* monoclinic Ca2 O6 Ta1 V1 in P2_1/c, No. 14: r²SCAN+U E_hull 0.0 meV atom⁻¹, ρ 5.81 g/cm³, formation energy with SOC -3.240 eV per atom
* tetragonal C1 Sb2 Sc2 Ti2 in I4/mmm, No. 139: r²SCAN minimum titanium–carbon bond distance d_min 2.11 angstrom, minimum scandium–carbon bond distance d_min 2.30 angstrom, minimum titanium–antimony bond distance d_min 2.96 angstrom
* tetragonal Ga6 Rh1 Sr1 in P4/mmm, No. 123: TM average DOS within approximately ±0.4 eV of the Fermi level 0.343 states/eV per atom
* ErFe6Ge6 in P6/mmm: r²SCAN elastic stiffness C11 244 GPa, elastic stiffness C12 70.2 GPa, elastic stiffness C13 55.0 GPa, elastic stiffness C33 328 GPa, elastic stiffness C44 66.0 GPa